Formula & Symmetry & Method & Result \\
\hline
In3GaP2Sb2 & Cm & WC & unit cell volume 459.3 Å³; number of atoms in the cell 16 \\
Na2SiO3 & Cmc21 & r2SCAN+rVV10 & unit cell volume 302.2 Å³; number of atoms in the cell 24 \\
MnGeP2 & I-42d & revTPSS & unit cell volume (Z = 4) 321.4 Å³ \\
ZnMg₆O₇ & R3̄m, No. 166 & MACE-MPA-0 (machine-learned potential) & unit cell volume (hexagonal axes, 42 atoms) 408.2 Å³ \\
NbVC₂ & P6̄m2, No. 187 & MACE-MPA-0 (machine-learned potential) & unit cell volume (4 atoms) 48.62 Å³ \\
krypton & Fm3̄m, No. 225 & r2SCAN+D3(BJ) & unit cell volume 178.9 Å³; number of atoms in the cell 4 \\
HfScP₂ & R3̄m, No. 166 & LAK & unit cell volume (hexagonal axes) 222.8 Å³; number of atoms in the cell 12 \\
Ir₃Y₅ & P6₃/mcm, No. 193 & r2SCAN & unit cell volume (16 atoms) 373.9 Å³ \\
MgRh2Si & P4/mmm & MACE-MPA-0 (machine-learned potential) & unit cell volume (4 atoms) 55.16 Å³ \\
TaAlCsSi₂N₅ & P3m1, No. 156 & r2SCAN+rVV10 & unit cell volume 830.4 Å³; number of formula units Z 4; volume per atom 20.76 Å³ \\
Zn₄CdO₅ & Pmn2₁, No. 31 & r2SCAN & unit cell volume 972.8 Å³; number of formula units Z 8 \\
ThRa₂P₂ & R3̄m, No. 166 & r2SCAN+rVV10 & unit cell volume (hexagonal axes, 15 atoms) 574.7 Å³ \\